According to Boltzmann equation in r²SCAN, CsRbIr2Ta2O12 (space group Imm2) (temperature: 300) (remark: without scattering by spins) has a κl,avg at T = 300 K (r²SCAN) of 2.39 W m⁻¹ K⁻¹, a 300 K lattice thermal conductivity (LTC) in the lowest-κ direction from r2SCAN Boltzmann transport calculations of 2.23 W m⁻¹ K⁻¹ and a κL,max/κL,min at 300 K (r2SCAN, BTE) of 1.19. At the Boltzmann equation in r²SCAN level, ScTi4Ni4CuGe5 (space group Imm2) (temperature: 300) shows a κl,avg at T = 300 K (r²SCAN) of 15.0 W m⁻¹ K⁻¹, a 300 K lattice thermal conductivity (LTC) in the lowest-κ direction from r2SCAN Boltzmann transport calculations of 10.99 W m⁻¹ K⁻¹, a κL,max/κL,min at 300 K (r2SCAN, BTE) of 1.56, a mean relative spectral width of the phonon modes at 300 K from Boltzmann transport theory at the r²SCAN level of 0.37 % and a r2SCAN BTE coherent share of κ_lat at 300 K of 1.50 %.